Computed values

Within HSE06, HfPdZn2 in F-43m (remark: without LO-TO splitting) is found to have a highest phonon wavenumber at q = 0 (without LO–TO splitting) of 182 cm^-1.